Computed values

Within DFT (r2SCAN), the 27R-silicon carbide(11-23) surface [R3m, #160] (remark: may be polar) is found to have a surface energy γ of 3.31 J/m². In the lab, SiC (hexagonal, P63mc) shows a mean surface energy of 3 J/m².

A (101)-oriented surface of Rb2PdI6 (rubidium hexaiodopalladate) [I4/m, #87] (12.7 Å thick film) was studied in BLYP (remark: doubtful: it includes the strain energy of another functional's geometry), where its surface energy γ equals 0.01 J/m².

Within r2SCAN+rVV10, the La2Ba2Se5(001) surface [Cmce, #64] (half a layer of Ba2Se termination above LaSe2) is found to have a surface energy γ of 0.71 J/m².

Within DFT (r2SCAN), the SnAg2BaS4(010) surface [I222, #23] (2 S termination above BaAg2Sn) is found to have a surface energy γ of 0.30 J/m².

Within DFT (r2SCAN), the (201) surface of Cd2Ge2AsP3 [C2] is found to have a surface energy γ of 0.74 J/m².

the SrHf4As6O24(0001) surface [R-3, #148] (Hf termination above 3 O) was studied in DFT (r2SCAN), where its surface energy γ equals 1.03 J/m².

Within r2SCAN+rVV10, the SnTe5(01-12) surface [P-3m1, #164] is found to have a surface energy γ of 0.36 J/m².

the Pd5Fe(131) surface [Cmmm, #65] was studied in DFT (r2SCAN), where its surface energy γ equals 1.58 J/m².

Within DFT (r2SCAN), the K3BAs2(110) surface [C2/c, #15] (19.0 Å thick film) is found to have a surface energy γ of 0.26 J/m².

Within DFT (r2SCAN), the In4Ag2La3(010) surface [C2/m, #12] (In4Ag2La3 termination above In4Ag2La3) is found to have a surface energy γ of 1.04 J/m².

the Ga4Mn(100) surface [Im-3m, #229] was studied in DFT (r2SCAN), where its surface energy γ equals 1.52 J/m².

The (105) surface of Pd7Zn3 [P4/mmm] was studied in DFT (LDA), where its surface energy γ equals 1.75 J/m².

Within DFT (r2SCAN), the (101) surface of La2ZnO4 [Pnma] is found to have a surface energy γ of 0.70 J/m².

The (01-11) surface of Pd25Ge9 [P-3] was studied in r2SCAN+rVV10, where its surface energy γ equals 1.79 J/m².

the La2Si3O9(10-10) surface [P6_3/m, #176] (2 O termination above 2 O and 2 La) was studied in DFT (r2SCAN), where its surface energy γ equals 0.91 J/m².

the SnI2Cl2(31-1) surface [C2/c, #15] was studied in r2SCAN+rVV10 (remark: perhaps lowered by a distortion), where its surface energy γ equals 0.10 J/m².